First-principles data

BaAg$_5$ (11$\bar{2}$1) (P6/mmm) on YScO$_3$ (110) (Pnma) by r²SCAN+rVV10 (remark: this method failed a lab check: work of separation) -> W$_{sep}$ 1.09 J/m^2
CsAgMoBr6 (space group C2) by r²SCAN+U+rVV10 shifted to the HSE06 gap -> refractive index along the a axis at 589 nm 1.63, refractive index at 589 nm for light polarized along c 1.93, b-axis refractive index at 589 nm 2.28
beta-MoSi2 (space group P6222) by r²SCAN -> thermal pressure coefficient along the a axis at 300 K 4.8 MPa/K, temperature derivative of thermal pressure in the b direction at 300 K 4.8 MPa/K, c-axis thermal pressure coefficient at 300 K 4.3 MPa/K
CoNi$_3$Si$_4$ (space group P2$_1$/m) by r²SCAN -> V/N 11.8 Å³ per atom
BaZn2O3 (space group Cmc21) by HSE -> calculated min. direct gap 3.55 eV
Ru(TeO$_3$)$_2$ (space group P2$_1$/c) by r²SCAN -> band gap pressure coefficient 34.2 meV/GPa, calculated volume deformation potential of the band gap a$_V$ -0.97 eV, calculated volume deformation potential of the minimum direct band gap -0.97 eV, slope of ln(magnetic moment) vs. ln(volume) 0.01, hydrostatic bulk modulus 28.4 GPa
rock-salt FeO by revPBE+D3 (remark: in its own antiferromagnetic order) -> total magnetic moment per atom 0.00 Bohr magnetons per atom
amorphous Sn80Zr14Zn6 oxide by r²SCAN+rVV10 (remark: a learned potential made the glass; this method failed its lab check; its conductivities tend to be low) -> thermal conductivity (Allen-Feldman, 300 K) 0.843 W m-1 K-1, thermal diffusivity at 300 K 0.342 mm²/s
NaH2N (space group Cm) by HSE12 -> calculated minimum direct band gap 3.900 eV
AgAlSeS (space group I2$_1$2$_1$2$_1$) by r²SCAN -> C$_{11}$ 78.0 GPa, C$_{12}$ 53.2 GPa, C$_{13}$ 53.4 GPa, C$_{22}$ 87.3 GPa, C$_{23}$ 56.3 GPa, C$_{33}$ 75.0 GPa
Ta$_4$CuGaC$_2$ (space group P$\bar{6}$m2) by r²SCAN -> V/N 13.9 Å³ per atom
LiLu2RuO6 (space group P21/c), -2.4% uniaxial strain along [010], other dimensions held by PBEsol+DMFT -> highest long-lived on-site d-electron moment in the paramagnetic (PM) phase 2.312 μ_B, maximum instantaneous local moment of a d shell 2.635 μ_B
MgRh$_2$P$_2$ (space group I4/mmm) by r²SCAN -> interband imaginary permittivity ε″ at 3 eV 9.1, interband imaginary permittivity ε″ at 5 eV 9.4
Y$_2$MnTe$_4$ (space group Fd$\bar{3}$m) by HSE -> calculated band gap 1.23 eV
Ru$_3$Rh$_2$Pt (space group C2/m) by r²SCAN -> unscreened Drude plasma energy 7.11 eV, minimum unscreened plasma energy over polarizations 6.47 eV, lowest bulk plasmon energy 9.43 eV, −ε$_1$/ε$_2$ at 633 nm 0.91, α$_s$ (opaque sample) 18 %, T$_{lum}$ (film thickness 10 nm) 9 %
Ba$_2$BiPaO$_6$ (space group Fm$\bar{3}$m) by r²SCAN -> energy above the convex hull 64 meV/atom, cohesive energy 5.89 eV per atom, density ρ 7.52 g/cc, ΔE$_f$ with SOC -2.869 eV per atom
InMnGaF6 (space group P312), +1.5% biaxial strain in the (0001) plane by PET-OMat-S (machine-learned potential) -> lowest optical phonon frequency at Γ (imaginary shown as negative) 55.97 cm⁻¹
Pt3In2 (space group P63/mmc), (10-13) surface by r²SCAN -> work function Φ 4.76 eV
olivine-type Ca$_2$GeO$_4$ by Boltzmann equation in r²SCAN -> r2SCAN BTE coherent share of κ$_{lat}$ at 300 K 5.37 %, r2SCAN Boltzmann-transport lattice thermal conductivity anisotropy (highest/lowest direction) at 300 K 1.57, lattice thermal conductivity along the least conductive direction at 300 K (BTE, r2SCAN) 5.13 W m-1 K-1, ⟨Γ/ω⟩ (phonon BTE, r2SCAN, 300 K) 1.56 %, mean κ$_{lat}$ at T = 300 K obtained by solving the phonon Boltzmann equation with r2SCAN force constants 7.05 W m-1 K-1, average lattice thermal conductivity at 300 K for a grain size of 20 nm (r2SCAN) 2.8 W m-1 K-1 [measured: Ca2GeO4 (cunyite, Pnma): thermal conductivity = 0.03 W/(cm K), or 3 W/(m K) (298 K, Cr4+-doped laser crystal)]
NaFeP$_2$O$_8$ (space group P$\bar{1}$) by r²SCAN+U -> V/N 12.0 Å³ per atom
La$_5$RuGe$_2$ (space group Pbam) by r²SCAN -> number of 4s electrons per germanium atom in filled states 1.4, E$_F$-referenced center of mass of the occupied Ge 4s partial DOS -7.76 eV, number of 4p electrons per germanium atom in filled states 3.0, E$_F$-referenced center of mass of the occupied Ge 4p partial DOS -1.58 eV
ZrTaS$_2$Te$_2$ (space group P3m1) by r²SCAN (remark: doubtful: it includes the strain energy of another functional's geometry) -> formation energy from the elements -1.05 eV per atom
Li$_3$PtO$_4$ (space group P2/c) by HSE -> calculated min. direct gap 1.08 eV
Rb$_2$NiPd$_3$F$_{12}$ (space group C2) by r²SCAN+U -> formation energy from the elements -1.99 eV per atom